Calculated properties

Compound; Space group; System; Functional; Remark; Result
Hf₂ZrPt; P4/mmm, no. 123; -; r2SCAN; -; "asymmetry parameter of the electric field gradient at Hf 0.00; principal EFG component Vzz at the Zr site 5.52 ×10²¹ V/m²; asymmetry parameter of the electric field gradient at Zr 0.00"
MoN; P6₃/mmc, no. 194; biaxially strained by +2.4% in the (11-20) plane; HSE06; without LO-TO splitting; highest phonon wavenumber at q = 0 (without LO–TO splitting) 601 cm⁻¹
Na₂Ni₂RuO₆; C2/m, no. 12; -; r2SCAN+U; -; "energy above the convex hull 45 meV per atom; crystallographic density Dx 4.84 g/cm3"
orthorhombic BaH₂ (100) on a cubic BaTe (100) substrate; -; -; r2SCAN+rVV10 with HSE06 band edges; -; "valence band offset (BaH₂ relative to BaTe) -0.41 eV; conduction band offset (BaH₂ relative to BaTe) 1.43 eV"
hexagonal WSe₂ (0001) deposited on monoclinic ZrS₃ (001); -; -; r2SCAN+rVV10; -; "separation work 0.30 J m⁻²; shortest distance across the interface 3.49 angstrom; interface dipole -0.02 eV"
Li2W2O7; P-1; -; r2SCAN; -; bulk elastic modulus 64 GPa
ScZrZn; I4mm, no. 107; -; r2SCAN; -; mean atomic volume 20 Å³ per atom
Mn₁₃Al₄Sb₂Si₂O₂₈; C2/m, no. 12; -; HSE06; -; theoretical bandgap energy 2.9 eV
Ba₃Al₂F₁₂; Pnnm, no. 58; Vac_{F} defect, 4g (0.04, 0.86, 0); HSE06; -; "ε(+/0) − Ev 7.22 eV; Ec − ε(+/0) 2.00 eV; ε(0/-) − Ev 8.44 eV; Ec − ε(0/-) 0.77 eV"
BaAl(BO₃)F₂; P-62c, no. 190; Vac_{F} defect; r2SCAN with HSE06 band edges; further charges may be stable; spectral width of the emission at room temperature (h⁺ capture, initial q = 0) 0.87 eV
TaHfMoP3; R3; -; PBEsol; -; "stiffness matrix element C44 195.7 GPa; νH 0.232; longitudinal wave speed cL in a polycrystal 6.150 km s⁻¹; polycrystalline shear wave velocity 3.632 km s⁻¹; Debye characteristic temperature from elastic data 479.4 K"
Pb₂UTeO₈; P2₁/c, no. 14; -; r2SCAN; -; highest infrared-active longitudinal optical mode frequency 825 cm⁻¹
CsKMoO₄; P2₁/m, no. 11; -; r2SCAN shifted to the HSE06 gap; -; "refractive index at 589 nm for light polarized along b 1.70; refractive index at 589 nm at 6° to the c axis 1.72; refractive index (589 nm, nearly ⊥ bc plane) 1.73"
C11H14Cl2F4N2OOs; P-1; -; r2SCAN+rVV10; -; "Os-projected spin moment magnitude from a calculation with spin-orbit coupling 0.92 Bohr magnetons; total spin moment M_spin with spin–orbit coupling (SOC) 1.90 μB per formula unit"
SnGe2STe2; Cm; -; HSE06; -; theoretical bandgap energy 0.6 eV
cubic Ca₂Ta₂O₇ (110) deposited on cubic CsAu (110); -; -; r2SCAN+rVV10; -; "separation work 0.71 J m⁻²; shortest distance across the interface 2.60 angstrom; interface dipole 1.11 eV"
Sc₃GaS; Pnma, no. 62; -; r2SCAN; -; "average Bader volume of Sc 13.6 Å3; average Bader volume of Ga 34.2 Å3; average Bader volume of S 24.2 Å3"
LaYPd₂; Amm2, no. 38; -; r2SCAN; -; "single-crystal elastic constant C44 22.9 GPa; single-crystal elastic constant C55 34.8 GPa; single-crystal elastic constant C66 28.4 GPa"
cubic ZnFe₂O₄ (100) deposited on cubic GeTe (100); -; -; r2SCAN+rVV10; -; "separation work 1.47 J m⁻²; shortest distance across the interface 1.85 angstrom; interface dipole 1.45 eV"
FePSe; Pmn2₁, no. 31; -; optB86b-vdW; -; magnetic moment per atom 0.3 μ_B/atom
Al4CO4; Cmc21; -; r2SCAN; -; "Al 3p electron count per atom (filled states) 0.9; band center ε_3p − E_VBM of occupied Al states -4.06 eV; C 2p electron count per atom (filled states) 4.1; band center ε_2p − E_VBM of occupied C states -0.48 eV; O 2p electron count per atom (filled states) 5.2; band center ε_2p − E_VBM of occupied O states -3.49 eV"
La₁₂PtBi₆Se₅; C2/m, no. 12; (132) slab; RPBE; -; DFT-RPBE adsorption energy Ead of molecularly adsorbed N₂ -0.16 eV
Na₃Sr₃Bi₂Sb; P-62m, no. 189; -; r2SCAN+rVV10; -; "effective mass of electrons in the (001) plane 0.17 m_e; me*[001] 0.093 m_e"
Ba₅As₂O₂; P4/mmm, no. 123; -; r2SCAN; -; "crystallographic density Dx 5.15 g/cm3; decomposition energy ΔEd (compound minus competing phases) 42 meV per atom; energy of cohesion 4.34 eV per atom"